Computed values

compound; space group; system; functional; remark; result
Ga2Te3; Cc; holes; HSE06 with spin–orbit coupling; -; "peak thermoelectric power factor per relaxation time at 300 K for a thermopower magnitude of 100 μV/K or more 3.4 ×10¹⁰ W/(m K² s); peak thermoelectric power factor per relaxation time at 600 K for a thermopower magnitude of 100 μV/K or more 13 ×10¹⁰ W/(m K² s)"
SrIn2S4; Fddd; Ni on In's site, site 32h at 0.09 0 0.95; r²SCAN+rVV10 with HSE06 band edges; further charges may be stable; "ZPL of the conduction-band-to-defect transition (initial charge state 0) 1.84 eV; reorganization energy for electron capture by the q = 0 defect 0.46 eV; average phonon energy for electron capture in charge state 0 31 meV; Huang–Rhys factor (lower bound) for electron capture in the 0 charge state 15.1; classical barrier for nonradiative electron capture in the 0 charge state 1.03 eV; PL band maximum ħω_max for radiative capture of a CBM electron in charge state 0 1.38 eV"
Er3Cu3Sb4; I-43d; -; r²SCAN shifted to the HSE06 gap; 4f levels left out; "n(0) 4.59; clamped-ion dielectric permittivity ε(∞) 21.1; n at 589 nm 5.18; direct absorption onset at α = 1 μm⁻¹ 0.87 eV; theoretical absorption onset relative to the band gap 0.21 eV; direct absorption onset at α = 10 μm⁻¹ 1.44 eV"
tetragonal ScTi4Rh5; No. 123; -; r2SCAN meta-GGA; -; "ε1 at 633 nm 2.4; absorptive part ε2 of the complex permittivity for 633 nm light 15"
Ag2InGaSe4; I-4; -; ensemble Monte Carlo (on r²SCAN's valleys corrected by HSE06); -; "average electron transit velocity for the first 50 nm traveled in a 100 kV/cm field 4.23 10⁷ cm/s; drift velocity of electrons in an electric field of 100 kV/cm 0.55 10⁷ cm/s"
monoclinic Tl2PmYSe4; No. 10; -; r²SCAN+rVV10 shifted to the HSE06 gap; 4f levels left out; "theoretical absorption onset relative to the band gap 1.12 eV; direct absorption onset at α = 10 μm⁻¹ 3.49 eV; direct-transition absorption coefficient α(589 nm) 0.022 per μm; theoretical maximum power conversion efficiency of a 0.5 μm thick solar cell from direct absorption 4.9 %"
beta-Ga2O3; -; indium-gallium pair (In_Ga–Ga_i); HSE06 hybrid DFT; -; "total magnetic moment in charge state +3 0 μ_B; total magnetic moment in charge state +1 0 μ_B"
tetragonal SrGaAlS4; No. 125; substitutional iron impurity at the gallium site; r²SCAN with HSE06 band edges; -; "transition level ε(+/0) measured from the VBM 0.44 eV; transition level ε(+/0) measured down from the CBM 3.31 eV; transition level ε(0/-) measured from the VBM 2.45 eV; transition level ε(0/-) measured down from the CBM 1.29 eV"